Calculated properties

Q: What does hybrid DFT (HSE06) give for Tl3Ce2NdS6 (C2/m) (remark: 4f levels left out)?
A: The computed smallest direct gap is 2.74 eV.

Q: What does DFT (r2SCAN) give for monoclinic Ba4Sb3O10 (Cm)?
A: The mass per unit volume is 6.44 g/cm³, the energy above the lowest-energy combination of other phases is 72 meV atom⁻¹ and the cohesive energy is 4.89 eV/atom.

Task: estimate the r²SCAN+rVV10 result for Rb2MnSe2 (Ibam).
Answer: bulk elastic modulus 24 GPa

Task: estimate the hybrid DFT (HSE06) result for the C(Ga)–P(N) center in gallium mononitride (remark: C_Ga–P_N can rearrange into a lower defect).
Answer: metastable (+4/+3) charge transition level above the VBM 0.07 eV, metastable (+4/+3) charge transition level below the CBM 3.12 eV, metastable (+3/+2) charge transition level above the VBM 0.73 eV and metastable (+3/+2) charge transition level below the CBM 2.47 eV

Q: What does DFT (r2SCAN) give for tetragonal tribarium silicate (I4/mcm)?
A: The upper limit of the phonon spectrum is 955 cm^-1, the ω_LO,max at Γ is 953 cm^-1, the average phonon frequency is 307 cm^-1, the θ_D (from mean phonon frequency) is 590 K, the maximum phonon gap is 298 cm^-1 and the zero-point energy (ZPE) is 57.2 meV atom⁻¹.

Task: estimate the DFT (r2SCAN) result for cubic Ba2YbIrO6 (Fm-3m) (for T = 300 K).
Answer: percentage ratio of third-order to harmonic forces under classical thermal sampling 15, Γ_4ph as a percentage of Γ_total for heat-carrying phonons 16 and percent of lattice heat conduction due to interband phonon tunneling 4

Task: estimate the r²SCAN+rVV10 result for tetragonal La2GeS(100) (I4_1/amd) (top layer La2GeS, then La2GeS).
Answer: WF 3.27 eV

Q: What does DFT (r2SCAN) give for the 155Gd Mössbauer parameters of cubic Gd16Ir4In4O (F-43m)?
A: The average isomer shift relative to the SmPd3 source is 0.17 mm/s.